Calculated properties

## Er<sub>2</sub>Hg<sub>3</sub>Ga (P3m1)
DFT (r2SCAN) results
phonon-limited resistivity at 300 K along the best direction in r2SCAN: 68.80 μΩ cm
ratio of the highest to the lowest resistivity by direction in r2SCAN: 1.05
phonon-limited resistivity at 77 K by Ziman's formula in r2SCAN: 16.05 μΩ cm
rise of the phonon-limited resistivity with temperature at 300 K in r2SCAN: 0.339 % per K
Drude lifetime of the electrons at 300 K: 7.7 fs
plasma energy in r2SCAN: 3.02 eV

## CuAs (P6<sub>3</sub>/mmc)
DFT (r2SCAN) results
phonon-limited resistivity at 300 K along the best direction in r2SCAN: 15.88 μΩ cm
ratio of the highest to the lowest resistivity by direction in r2SCAN: 1.09
phonon-limited resistivity at 77 K by Ziman's formula in r2SCAN: 3.30 μΩ cm
rise of the phonon-limited resistivity with temperature at 300 K in r2SCAN: 0.348 % per K
Drude lifetime of the electrons at 300 K in r2SCAN: 4.9 fs
plasma energy in r2SCAN: 7.71 eV